Calculated properties

band alignment in G0W0 (on r2SCAN's bands) run on hexagonal Ba1 N4 P2 (space group #182), (10-12) face (remark: about 0.3 eV less on a face of like energy; a learned potential puts a cut that couldn't be used 0.35 J/m² lower) finished: surface ionisation energy by G0W0 at the most stable face = 6.22 eV, surface electron affinity by G0W0 = 1.58 eV